{"compound": "RuIr2Zn9", "space_group": "P63/mmc", "system": "(10-11) surface", "method": "r²SCAN", "surface energy [J/m2]": 1.28}
{"compound": "radium nickel fluoride (Ra2NiF6)", "space_group": "No. 139", "method": "r²SCAN+U shifted to the HSE06 gap", "onset of direct absorption at 1 per μm [eV]": 6.19, "computed onset above band gap [eV]": 0.06, "onset of direct absorption at 10 per μm [eV]": 6.23, "direct absorption at 589 nm [per μm]": 0.00, "efficiency of an ideal solar cell 0.5 μm thick by direct absorption [%]": 0.0}
{"compound": "PbUO4", "space_group": "Pbcm", "system": "U on Pb's site, in the growth that favours it most", "method": "r²SCAN with HSE06 band edges", "remark": "further charges may be stable", "formation energy with Fermi level at valence band top (charge -2) [eV]": 5.30}
{"compound": "V-Fe-Pd compound VFe2Pd", "space_group": "No. 123", "method": "r²SCAN", "mean Bader basin volume (V) [Å³]": 10.4, "mean Bader basin volume (Fe) [Å³]": 12.4, "mean Bader basin volume (Pd) [Å³]": 17.3}
{"compound": "Nb-Mo-Pt compound Nb3Mo3Pt2", "space_group": "No. 155", "method": "r²SCAN", "volume [Å³/atom]": 16.4}
{"compound": "FeAg3F7", "space_group": "Cmmm", "method": "r²SCAN", "remark": "not the ground state", "density of states within about 0.4 eV of the Fermi level [states/eV per atom]": 0.344, "spin polarisation near the Fermi level [%]": 56.47, "largest spin moment on one atom [μB]": 4.133}
{"compound": "As1 S4 Th6", "space_group": "No. 12", "method": "r²SCAN", "volume [Å³/atom]": 25.8}
{"compound": "Mg2 O4 Si1", "space_group": "No. 164", "system": "-2.4% uniaxial strain along [1-100]", "measured": "unstrained Mg2 O4 Si1 (forsterite, Pnma): static permittivity = 6.2 (298 K)", "method": "PBEsol", "static permittivity": 7.8}
{"compound": "B2 Ba2 Cl1 O6 Yb1", "space_group": "No. 11", "method": "r²SCAN", "field gradient Vzz (Cl) [×10²¹ V/m²]": -1.31, "field gradient's asymmetry (Cl)": 0.78, "quadrupole coupling size (Cl) [MHz]": 2.59, "highest NQR line (Cl) [MHz]": 1.42}
{"compound": "Sr-Zr-Pt-Zn compound SrZrPt2Zn2", "space_group": "No. 164", "method": "PBEsol", "phonon-limited resistivity at 300 K [μΩ cm]": 37.2}
{"compound": "potassium sodium mercury sulfide (KNaHgS2)", "space_group": "No. 67", "method": "r²SCAN+rVV10", "energy above hull [meV/atom]": 30, "cohesive energy [eV/atom]": 2.72, "density [g/cm³]": 4.06, "formation energy with spin-orbit coupling [eV/atom]": -0.942}
{"compound": "Y-Sc-Ni compound YSc2Ni", "space_group": "No. 63", "method": "r²SCAN", "log moment slope with log volume": -0.13, "hydrostatic bulk modulus [GPa]": 58.8}